Calculated properties

* Np(SeO3)2 (space group P21/c): r2SCAN shifted to the HSE06 gap refractive index approximately perpendicular to (001) at a wavelength of 589 nm 1.93, refractive index n_b at 589 nm 2.02, refractive index for 589 nm light polarised at an angle of 8° to the a-axis 2.02
* Ba₆IrTe₂I₃ (space group C2/m, no. 12): r2SCAN+rVV10 Bader volume averaged over Ba sites 30.7 Å3, Bader volume averaged over Ir sites 47.4 Å3, Bader volume averaged over Te sites 54.8 Å3, Bader volume averaged over I sites 54.9 Å3
* Co₂IrPt₃ (space group Cmmm, no. 65): r²SCAN average partial charge on cobalt by Bader partitioning 0.62 e, average partial charge on iridium by Bader partitioning -0.01 e, average partial charge on platinum by Bader partitioning -0.41 e
* CsCuS₄ (space group P1̄, no. 2): r2SCAN+rVV10 effective mass of electrons 0.87 m_e
* Ca₅Au₂Ga (space group I4/mcm, no. 140): r²SCAN interband imaginary permittivity ε″ at 3 eV 2.7, interband imaginary permittivity ε″ at 5 eV 4.5
* YAu/diamond(110) Schottky contact: r²SCAN interface energy per unit area 3.78 J/m2
* ScCoRuSi (space group F-43m), 99Ru Mössbauer spectrum: r²SCAN ruthenium isomer shift referenced to metallic ruthenium -0.39 mm/s, ruthenium nuclear quadrupole coupling e²Qq 0.00 mm/s
* TiSn₃Se₈ (space group P2/m, no. 10): r2SCAN+D3(BJ) average volume per atom 25 Å³ per atom